Computed values

* TlFeCl4 (#11): r2SCAN+U+rVV10 shifted to the HSE06 gap direct-transition absorption onset at α = 1 × 10⁴ cm⁻¹ 3.11 eV, computed blueshift of the absorption onset from the bandgap 0.05 eV, direct-transition absorption onset at α = 10 × 10⁴ cm⁻¹ 3.24 eV, direct absorption coefficient at 589 nm 0.00 per μm, ideal solar cell efficiency for a 0.5 μm thick absorber with direct absorption only 3.2 %
* AgPaSiO5 (C2/c): DFT-r2SCAN energy separation ΔE to the next valence band 0.00 eV
* CaGa3 (P63/mmc): DFT-r2SCAN magnitude of the Ga quadrupole coupling constant 4.43 MHz, highest Ga NQR frequency 2.25 MHz
* Rb3GaBi2 (#72): r2SCAN+rVV10 shifted to the HSE06 gap computed blueshift of the absorption onset from the bandgap 0.20 eV, direct-transition absorption onset at α = 10 × 10⁴ cm⁻¹ 1.28 eV, direct absorption coefficient at 589 nm 27 per μm, ideal solar cell efficiency for a 0.5 μm thick absorber with direct absorption only 11.1 %
* AgGeSbS3 (P21/c), (111) surface: DFT-r2SCAN surface ionisation energy 5.3 eV
* Hf3Ni2AuZn3 (#189): DFT-r2SCAN computed electronic band gap Eg with SOC included 0.00 eV
* wurtzite ZnO (P63mc), Cu on Zn's site next to F on O's site: PBE0 binding energy (positive means attraction) for (Cu_Zn–F_O)^{+} from Cu_Zn^{0} + F_O^{+} 0.34 eV
* InSnSe (#139): r2SCAN+rVV10 wavelength at the reflectance minimum 410 nm, reflectance at the dip minimum 51 %
* V3GaC2 (#194): DFT-r2SCAN modulus of rigidity 151 GPa, Young's modulus 368 GPa, Poisson ratio 0.22, crystal density 6.31 g/cc, bulk modulus 215 GPa, AU 0.06
* C23H32N4 (#1): DFT-HSE06 computed electronic band gap 3.2 eV
* Zr3PdPtAuZn3 (#174): DFT-r2SCAN mean atomic volume 18 A^3/atom
* SrZnBiF (P4/nmm): SevenNet-l3i5 (machine-learned potential) formation energy from the elements -1.6 eV per atom
* C15 ZrCo2: DFT-r2SCAN Vzz(Zr) 0.00 ×10²¹ V/m², Vzz(Co) -3.79 ×10²¹ V/m², ηQ(Co) 0.00, magnitude of the Co quadrupole coupling constant 38.5 MHz, highest Co NQR frequency 8.24 MHz
* ordered Cd0.75Zn0.25S (#6): DFT-HSE06 length of lattice vector a 7.078 Å, unit-cell edge length b 4.067 Å, c lattice constant 13.54 Å, β (conventional cell) 99.75 degrees
* TaVO4 (#109), start: r²SCAN: G0W0@r2SCAN CBM exchange splitting ΔEex (G₀W₀/r²SCAN) 0.62 eV, valence band edge spin splitting (G0W0 on r2SCAN) 2.56 eV
* K2CrOF5 (#63): r2SCAN+U K0 23 GPa